When a rhombohedral Ni3S2(10-11)/cubic LaPd3(100) junction, fit 4 is calculated with r²SCAN+rVV10, the ideal work of separation is 2.21 J/m^2, the d_min (film–substrate) is 2.29 Å and the Φ(Ni3S2) − Φ(LaPd3) is -0.123 eV.
When a SiO2(110) [I-42d]/rhombohedral CaCN2(01-12) junction is calculated with r²SCAN+rVV10, the ideal work of separation is 1.02 J/m^2, the d_min (film–substrate) is 1.75 Å and the interfacial dipole is 1.32 eV.
We ran r²SCAN+rVV10 on a hexagonal MoP(10-10)/orthorhombic Ca3SiO(001) junction (remark: this method failed a lab check: work of separation) and found that its ideal work of separation is 1.56 J/m^2.
We ran r²SCAN+rVV10 on a cubic GaAs(110)/hexagonal MoSe2(0001) junction and found that its ideal work of separation is 0.260 J/m^2, its d_min (film–substrate) is 3.51 Å and its interfacial dipole is -0.0403 eV.
We ran r²SCAN+rVV10 on an α-Al(111)/orthorhombic Fe3C(010) junction and found that its ideal work of separation is 3.39 J/m^2, its d_min (film–substrate) is 2.43 Å and its Φ(Al) − Φ(Fe3C) is -0.184 eV.
When a cubic ZrO2(111)/trigonal HfS2(0001) junction is calculated with r²SCAN+rVV10, the ideal work of separation is 0.43 J/m^2, the d_min (film–substrate) is 3.28 Å and the interfacial dipole is 0.59 eV.
When a hexagonal MoTe2(0001)/orthorhombic ThS2(100) junction is calculated with r²SCAN+rVV10, the ideal work of separation is 0.253 J/m^2, the d_min (film–substrate) is 3.43 Å and the interfacial dipole is -0.375 eV.
When P63/mmc Ta4AlC3(0001) on P63/mmc BN(0001) is calculated with r²SCAN+rVV10 (remark: this method failed a lab check: work of separation), the ideal work of separation is 0.654 J/m^2.
When P21212 Pd7Se4(010) on P21/m HfS3(001) is calculated with r²SCAN+rVV10 (remark: this method failed a lab check: work of separation), the ideal work of separation is 1.04 J/m^2.
When Pm-3m ZrRu(110) on P-4m2 AlGaAs2(112) [zincblende (110)] is calculated with r²SCAN+rVV10 (remark: this method failed a lab check: work of separation), the ideal work of separation is 2.74 J/m^2.
We ran r²SCAN+rVV10 on a cubic LaMg(110)/α-Ta(110) junction and found that its ideal work of separation is 2.63 J/m^2, its d_min (film–substrate) is 2.89 Å and its Φ(LaMg) − Φ(Ta) is -1.58 eV.
We ran r²SCAN+rVV10 on a cubic BaO(100)/orthorhombic BaZnF4(010) junction and found that its ideal work of separation is 0.480 J/m^2, its d_min (film–substrate) is 2.54 Å and its interfacial dipole is -0.671 eV.
When P-3m1 La2O2S(0001) on R-3m LiRhO2(10-14) is calculated with r²SCAN+rVV10, the ideal work of separation is 1.37 J/m^2, the d_min (film–substrate) is 1.97 Å and the interfacial dipole is -0.488 eV.
When a tetragonal RbN3(112)/cubic CaSe(100) junction is calculated with r²SCAN+rVV10, the ideal work of separation is 0.48 J/m^2, the d_min (film–substrate) is 2.50 Å and the interfacial dipole is -1.49 eV.
We ran r²SCAN+rVV10 on a rhombohedral ZnPtF6(01-12)/hexagonal AlN(11-20) junction and found that its ideal work of separation is 1.40 J/m^2, its d_min (film–substrate) is 1.82 Å and its interfacial dipole is 1.77 eV.
When a tetragonal BaTiO3(110)/orthorhombic BaB2Se6(001) junction is calculated with r²SCAN+rVV10, the ideal work of separation is 0.425 J/m^2, the d_min (film–substrate) is 2.67 Å and the interfacial dipole is -1.07 eV.
We ran r²SCAN+rVV10 on a cubic InP(110)/cubic PbS(110) junction, fit 2 and found that its ideal work of separation is 1.03 J/m^2, its d_min (film–substrate) is 2.57 Å and its interfacial dipole is 0.732 eV.
When C2/c BiVO4(110) on Cmc21 K2S3(110), fit 2 is calculated with r²SCAN+rVV10, the ideal work of separation is 0.465 J/m^2, the d_min (film–substrate) is 2.61 Å and the interfacial dipole is 0.112 eV.
We ran r²SCAN+rVV10 on Ba(110) on Li-terminated LiAlO2(101) (remark: this method failed a lab check: a work of adhesion's change between two substrates) and found that its ideal work of separation is 0.650 J/m^2, its work of adhesion W_ad (at most 2γ_metal) is 0.653 J/m^2 and its equilibrium contact angle is 50.4 degrees.
When Ta(110) on YF3(010) is calculated with r²SCAN+rVV10 (remark: this method failed a lab check: a work of adhesion's change between two substrates), the ideal work of separation is 0.720 J/m^2, the work of adhesion W_ad (at most 2γ_metal) is 0.723 J/m^2 and the equilibrium contact angle is 138 degrees.
When a matlockite-type NdOCl(001)/B1 MgO(100) junction is calculated with r²SCAN+rVV10, the ideal work of separation is 0.33 J/m^2, the d_min (film–substrate) is 2.88 Å and the interfacial dipole is -0.21 eV.
We ran r²SCAN+rVV10 on an orthorhombic Ag2GeS3(100)/cubic PbF2(111) junction and found that its ideal work of separation is 0.30 J/m^2, its d_min (film–substrate) is 2.66 Å and its interfacial dipole is 0.29 eV.
We ran r²SCAN+rVV10 on a cubic CuBr(110)/tetragonal CuInS2(110) junction and found that its ideal work of separation is 0.804 J/m^2, its d_min (film–substrate) is 2.17 Å and its interfacial dipole is -0.444 eV.
We ran r²SCAN+rVV10 on a Cu3Au-type NbIr3(100)/monoclinic Ni3Sn4(001) junction and found that its ideal work of separation is 3.75 J/m^2, its d_min (film–substrate) is 2.38 Å and its Φ(NbIr3) − Φ(Ni3Sn4) is 0.59 eV.
When a γ-Mg2GeO4(110)/cubic ZnGa2O4(110) junction is calculated with r²SCAN+rVV10, the ideal work of separation is 4.07 J/m^2, the d_min (film–substrate) is 1.77 Å and the interfacial dipole is -0.420 eV.
When a hexagonal LaCu2(10-11)/orthorhombic NiSi(011) junction is calculated with r²SCAN+rVV10, the ideal work of separation is 3.15 J/m^2, the d_min (film–substrate) is 2.31 Å and the Φ(LaCu2) − Φ(NiSi) is -1.91 eV.
We ran r²SCAN+rVV10 on a cubic PbF2(111)/hexagonal CdSe(0001)A junction, fit 2 and found that its ideal work of separation is 0.628 J/m^2, its d_min (film–substrate) is 2.21 Å and its interfacial dipole is -0.834 eV.
When a body-centered cubic K(110)/tetragonal NiSi3P4(102) junction is calculated with r²SCAN+rVV10 (remark: this method failed a lab check: work of separation), the ideal work of separation is 1.18 J/m^2.
When a cubic perovskite KMgH3(110)/cubic RuSi(110) junction is calculated with r²SCAN+rVV10, the ideal work of separation is 1.67 J/m^2, the d_min (film–substrate) is 1.54 Å and the interfacial dipole is -1.27 eV.
We ran r²SCAN+rVV10 on P63/mmc MoSe2(0001) on F-43m BeTe(110) and found that its ideal work of separation is 0.220 J/m^2, its d_min (film–substrate) is 3.66 Å and its interfacial dipole is 0.120 eV.
We ran r²SCAN+rVV10 on Fm-3m Cu(111) on P-3m1 HfTe2(0001) and found that its ideal work of separation is 1.05 J/m^2, its d_min (film–substrate) is 2.54 Å and its Φ(Cu) − Φ(HfTe2) is -0.0773 eV.
We ran r²SCAN+rVV10 on I-42d ZnSnP2(110) on F-43m BeTe(110) and found that its work of separation W_sep is 1.53 J/m^2, its closest approach of atoms across the junction is 2.12 Å and its interfacial dipole is 0.12 eV.